compound, symmetry, method, remark, magnetic moment per formula unit [μB]
Sc2RuBiO6, R3, DFT (PBE), another spin order may be lower, 1.0